Simulation summary

Crystal  Space group  Theory  Remark  Result
C11H10O3N2S  Cm  r2SCAN+rVV10  -  unit cell volume (54 atoms) 513.0 Å³
H6MnYb2  Fm-3m  r2SCAN meta-GGA  -  cell volume 325.8 Å³; number of atoms in the cell 36
MoZn4Zr  F-43m  revTPSS  -  conventional cell volume (Z = 4) 343.9 Å³
AgBr3Hg  Cmc21  optB86b-vdW  -  volume of the conventional unit cell (Z = 4) 590.4 Å³
BeLiPd  P4/nmm  DFT (PBEsol)  -  volume of the unit cell (6 atoms) 76.44 Å³
MoN2Nb  P63/mmc  optB88-vdW  -  unit cell volume 84.74 Å³; number of formula units Z 2; volume per atom 10.59 Å³
rock-salt GeSe  -  DFT (PBE)  -  unit-cell volume (8 atoms) 181.7 Å³
C5Hg6Zr6  P-3m1  r2SCAN meta-GGA  -  conventional cell volume 296.6 Å³; number of atoms in the cell 17
MgPbSn  Fmmm  r2SCAN meta-GGA  -  unit cell volume 634.5 Å³; number of atoms in the cell 24
CdK4P2  R-3m  r2SCAN+D3(BJ)-ATM  -  unit cell volume (hexagonal axes) 740.9 Å³; number of atoms in the cell 21
In2O8SbTa  Cm  DFT (PBEsol)  -  unit cell volume 308.2 Å³; number of atoms in the cell 24
Pt5Re3  Cmmm  r2SCAN meta-GGA  -  volume of the conventional unit cell (16 atoms) 238.9 Å³
BaPd4Sb4  Cmcm  r2SCAN meta-GGA  -  unit cell volume (36 atoms) 855.4 Å³
Co2Si2U  Fmmm  r2SCAN meta-GGA  doubtful  cell volume V (Z = 4) 293.4 Å³
AlGaMn4N2  P-6m2  r2SCAN meta-GGA  doubtful  cell volume V 92.74 Å³; number of formula units Z 1
O7P2Pb2  Fd-3m  SevenNet-0 (machine-learned potential)  -  unit-cell volume 1024 Å³; number of formula units Z 8
BaCN2  R-3m  HSE06 hybrid DFT  -  volume of the unit cell (hexagonal axes, Z = 3) 245.0 Å³
PbSe4Sn2Zn  P4mm  DFT (PBEsol)  -  cell volume (8 atoms) 201.7 Å³
Sr2TiPtO6  I4/m  N12  -  unit cell volume (Z = 2) 237.8 Å³; volume per atom 11.89 Å³
Al2ClLa2  R-3m  r2SCAN+rVV10  -  volume of the conventional unit cell (hexagonal axes) 387.4 Å³; number of formula units Z 3; volume per atom 25.83 Å³
O2V  I4/m  r2SCAN+U  -  cell volume V (Z = 8) 288.7 Å³
C6Cl6  P21/c  DFT-LDA  -  volume of the conventional unit cell 397.6 Å³; number of atoms in the cell 24
AlFeMnW  F-43m  BEEF-vdW  -  volume of the unit cell 201.8 Å³; number of atoms in the cell 16
BaCa6Sr10  P-31m  r2SCAN meta-GGA  -  cell volume 908.3 Å³; number of atoms in the cell 17